Ba8Zn4N4SbAs2P (Cm) was studied in DFT-PBEsol, where its unit-cell volume (40 atoms) equals 1025 Å³ and its volume per atom equals 25.62 Å³.

lanthanum tin oxide (La$_2$Sn$_2$O$_5$) (No. 67) was studied in r2SCAN+rVV10, where its volume of the unit cell equals 726.1 Å³ and its number of atoms in the cell equals 36.

Within r2SCAN+U, Ni$_2$ScGeO$_6$ (No. 1) is found to have a unit-cell volume (Z = 1) of 99.70 Å³ and a volume per atom of 9.970 Å³.

Within SCAN+rVV10, Cd$_4$SbAsI$_2$ (No. 82) is found to have a unit cell volume of 559.0 Å³ and a number of atoms in the cell of 16.

Within r2SCANh, sodium palladium sulfide (Na$_2$PdS$_2$) (No. 36) is found to have a unit cell volume (20 atoms) of 397.2 Å³.

Within PET-OMAD-S (machine-learned potential), PbMgSSe (R3m) is found to have a volume of the conventional unit cell (hexagonal axes) of 351.3 Å³, a number of atoms in the cell of 12 and a volume per atom of 29.28 Å³.

Within DFT-r2SCAN, Nb4Cr2Ga3C3 (C2/c) is found to have a unit cell volume (Z = 4) of 651.4 Å³.

tetragonal BaFe2As2 (I4/mmm) was studied in DFT-PBE (remark: doubtful), where its unit-cell volume equals 199.6 Å³ and its number of atoms in the cell equals 10.

tetragonal FeZr$_2$ was studied in DFT-PBEsol, where its volume of the unit cell equals 215.5 Å³ and its number of atoms in the cell equals 12.

Within DFT-PBEsol, the W-Ag compound W$_4$Ag (No. 87) is found to have a cell volume (Z = 2) of 159.2 Å³ and a volume per atom of 15.92 Å³.

the Mg-Co-Ga compound Mg$_2$Co$_2$Ga$_3$ (No. 12) was studied in DFT-r2SCAN, where its unit-cell volume (14 atoms) equals 211.9 Å³.

Zr2Si2TeS (P4mm) was studied in r2SCAN+rVV10, where its unit cell volume (6 atoms) equals 117.4 Å³.

Within vdW-DF3-opt2, magnesium aluminum selenide (MgAl$_2$Se$_4$) (No. 166) is found to have a cell volume V (hexagonal axes) of 507.7 Å³ and a number of atoms in the cell of 21.

indium aluminum antimonide (InAl$_2$Sb$_3$) (No. 156) was studied in PET-OMAD-S (machine-learned potential), where its volume of the unit cell (Z = 1) equals 185.0 Å³ and its volume per atom equals 30.84 Å³.

Within revTPSS, orthorhombic lead bromide is found to have a cell volume (Z = 4) of 369.0 Å³.

Within DFT-r2SCAN, hafnium zirconium carbide (HfZr$_4$C$_5$) (No. 87) is found to have a cell volume of 259.2 Å³ and a number of formula units Z of 2.

Al$_2$In$_2$NAsSb$_2$ (No. 42) was studied in DFT-HSE06, where its cell volume (Z = 4) equals 777.3 Å³.

the Sr-Ca-Ag compound SrCaAg$_2$ (No. 38) was studied in DFT-r2SCAN, where its unit cell volume equals 234.0 Å³ and its number of atoms in the cell equals 8.

Ca2AgPdZn (C2/c) was studied in DFT-r2SCAN, where its unit cell volume (20 atoms) equals 447.2 Å³ and its volume per atom equals 22.36 Å³.

Within SCAN, BaSr2CaTe4 (Cmmm) is found to have a unit cell volume of 604.8 Å³ and a number of formula units Z of 2.

Within MACE-MPA-0 (machine-learned potential), 4H-silicon carbide (No. 186) is found to have a cell volume (Z = 4) of 84.64 Å³.

Within r2SCAN+rVV10, C$_6$H$_{18}$N$_2$O$_6$P$_2$ (No. 14) is found to have a unit cell volume (68 atoms) of 550.1 Å³.

Within DFT-r2SCAN, Pb$_2$STe (No. 160) is found to have a conventional cell volume (hexagonal axes, 48 atoms) of 1465 Å³.

SnCd4SeTe4 (R3m) was studied in PET-OMAD-S (machine-learned potential), where its volume of the conventional unit cell (hexagonal axes) equals 800.3 Å³, its number of formula units Z equals 3 and its volume per atom equals 26.68 Å³.